Simulation summary

Crystal & Symmetry & Case & Method & Result \\
\hline
Zr5Co2Ga & I4/mcm & - & DFT (r2SCAN) & cell volume per atom 19 A^3/atom \\
La$_2$(CN$_2$)NCl & Cmmm, #65 & electrons as charge carriers & HSE06 + spin-orbit coupling & thermopower S with 1e+18 carriers/cm³ at 600 K -587 μV K⁻¹; thermopower S with 1e+19 carriers/cm³ at 600 K -390 μV K⁻¹; thermopower S with 1e+20 carriers/cm³ at 600 K -210 μV K⁻¹; thermopower S with 1e+21 carriers/cm³ at 600 K -86 μV K⁻¹ \\